B₅AlN₄As₂ in R3 by MACE-MPA-0 (machine-learned potential) → shear modulus (Hill average) 59.79 GPa, Young's modulus (Hill average) 155.5 GPa, elastic constant C11 256.7 GPa, elastic constant C12 102.0 GPa, elastic constant C13 76.92 GPa, elastic constant C33 171.8 GPa
La₄Bi₂S₉ in Pnma, Ho(La), 4c position, (x, y, z) = (0.05, 0.25, 0.24), growth chemical potentials minimizing the defect's E_form by r2SCAN+rVV10 with HSE06 band edges → formation energy with Fermi level in mid gap 0.43 eV
Ir (111)/1L WSSe (S side down) junction by r2SCAN+rVV10 with HSE06 band edges (remark: this method failed a lab check: a barrier's change between two contacts, against spectra) → electron barrier 0.787 eV, hole barrier 1.143 eV
MnRhCl₆ in C2, moments aligned in the same direction by DFT-LDA → net magnetic moment 0.50 μB per atom
Rb₃Np(PO₄)₂ in P3̄m1 by r2SCAN+U → volume 17.2 Å³ per atom
face-centered cubic Pt (100)/trigonal Sm₂O₂S (011̄1) junction by r2SCAN+rVV10 (remark: this method failed a lab check: work of separation) → work of separation 1.79 J/m²
Ag₄SnP₁₀ in R3m, (0001) slab, Ag₃P termination above 3 P and, on the other side, Ag termination above 3 P by r2SCAN meta-GGA → mean surface energy 0.51 J/m², mean tensile surface stress averaged over directions -0.5 N/m
CdMg₅S₆ in P3m1 by HSE06 hybrid DFT → volume 23.1 Å³ per atom